Calculated properties

| crystal | symmetry | system | method | result |
|---|---|---|---|---|
| Sn3TaS6Se2 | Pm | - | rev-vdW-DF2 | mean Ta-site bond distance (CN = 6) 2.527 Å |
| Zn5Y (10-11) | P6/mmm | top layer YZn2, then Zn | r2SCAN | work function φ 3.7 eV |
| Sc5RuCu4 | P4/mmm | - | r2SCAN | absorption cross section per particle volume (C_abs/V) for a small sphere immersed in water, 400 to 700 nm 22 μm²/μm³; absorption cross section per particle volume (C_abs/V) for a small sphere immersed in water, 700 to 1350 nm 8.9 μm²/μm³ |
| K5NaCe2S6O24 | C2/m | - | r²SCAN+U | energy above the ground-state hull 0.0 meV per atom; ρ 3.28 g/cm3 |